First-principles data

Q: What does r2SCAN+rVV10 give for CuInGe2P4 (space group Pmn21)?
A: The magnetic moment is 0.00 μB/formula unit.

Task: estimate the r2SCAN+U+rVV10 result for francisite-type BiCu3O2(SeO3)2Br.
Answer: magnetic moment 3.0 μB/formula unit

Q: What does DFT-r2SCAN give for PrZn2Ga2 (space group I4/mmm) (remark: 4f moments left out)?
A: The magnetic moment is 0.00 μB/formula unit.

Q: What does r2SCAN+D4 give for dibromogermane (GeH2Br2) (space group P1)?
A: The magnetic moment is 0.00 μB/formula unit.